DFT-r2SCAN predicts that tetragonal PSiW2 (P4mm) has a resistivity × MFP, worst axis of 14.1 ×10⁻¹⁶ Ω m².

DFT-r2SCAN gives tetragonal FeNi2V (P4/mmm) a resistivity × MFP, worst axis of 17.0 ×10⁻¹⁶ Ω m² and a spin polarization P of the electric current of -26 %.

DFT-r2SCAN gives tetragonal CoNiPd2 (P4/mmm) a resistivity × MFP, worst axis of 7.94 ×10⁻¹⁶ Ω m² and a spin polarization P of the electric current of 28 %.

DFT-r2SCAN predicts that monoclinic As4Fe2Pd2Zr3 (Pm) has a resistivity × MFP, worst axis of 155 ×10⁻¹⁶ Ω m² and a spin polarization P of the electric current of -26 %.

DFT-r2SCAN predicts that orthorhombic In2Mg5Sr (Immm) has a resistivity × MFP, worst axis of 20.7 ×10⁻¹⁶ Ω m².

DFT-r2SCAN gives tetragonal BaMg2PdZn (P4/mmm) a resistivity × MFP, worst axis of 21.0 ×10⁻¹⁶ Ω m² and a spin polarization P of the electric current of 18 %.

DFT-r2SCAN predicts that orthorhombic CuGe6Yb2 (Amm2) has a resistivity × MFP, worst axis of 46.0 ×10⁻¹⁶ Ω m².

DFT-r2SCAN predicts that LaAuZn (P63/mmc) has a resistivity × MFP, worst axis of 16.0 ×10⁻¹⁶ Ω m².

DFT-r2SCAN predicts that tetragonal AuPd2Y5 (I4/mcm) has a resistivity × MFP, worst axis of 29.7 ×10⁻¹⁶ Ω m² and a spin polarization P of the electric current of -2 %.

DFT-r2SCAN gives tetragonal Mn2NiSi (I-4m2) a resistivity × MFP, worst axis of 22.0 ×10⁻¹⁶ Ω m² and a spin polarization P of the electric current of 18 %.

DFT-r2SCAN gives orthorhombic Fe2Ga3Mn (Cmmm) a resistivity × MFP, worst axis of 23.4 ×10⁻¹⁶ Ω m².

DFT-r2SCAN gives tetragonal ErSi2 a resistivity × MFP, worst axis of 17.7 ×10⁻¹⁶ Ω m².

r2SCAN+rVV10 gives ZrNbTe4 (C2/m) a resistivity × MFP, worst axis of 82.7 ×10⁻¹⁶ Ω m².

DFT-r2SCAN predicts that ReIr (P-6m2) has a resistivity × MFP, worst axis of 6.66 ×10⁻¹⁶ Ω m².

DFT-r2SCAN gives NiPdGa (P4/nmm) a resistivity × MFP, worst axis of 10.7 ×10⁻¹⁶ Ω m².

r2SCAN+rVV10 gives monoclinic CaNiSr (P2_1/m) a resistivity × MFP, worst axis of 46.7 ×10⁻¹⁶ Ω m².

DFT-r2SCAN gives tetragonal Ag8Al4Sc (I4/mmm) a resistivity × MFP, worst axis of 16.3 ×10⁻¹⁶ Ω m².

DFT-r2SCAN gives tetragonal PPd5Ta (P4/mmm) a resistivity × MFP, worst axis of 22.4 ×10⁻¹⁶ Ω m².

DFT-r2SCAN predicts that tetragonal Al3CuPt4Y2 (P-4m2) has a resistivity × MFP, worst axis of 34.1 ×10⁻¹⁶ Ω m².

r2SCAN+rVV10 gives tetragonal La5STe4 (I4/mmm) a resistivity × MFP, worst axis of 44.3 ×10⁻¹⁶ Ω m².

DFT-r2SCAN predicts that tetragonal Pd4PtSc5 (P4/mmm) has a resistivity × MFP, worst axis of 10.4 ×10⁻¹⁶ Ω m².

DFT-r2SCAN gives monoclinic Ag5Mg6Zn (P2/m) a resistivity × MFP, worst axis of 11.4 ×10⁻¹⁶ Ω m².

r2SCAN+rVV10 predicts that rhombohedral IrSr2Zn (R3m) has a resistivity × MFP, worst axis of 16.9 ×10⁻¹⁶ Ω m².

DFT-r2SCAN gives monoclinic AsIr3La6 (P2_1/m) a resistivity × MFP, worst axis of 62.2 ×10⁻¹⁶ Ω m².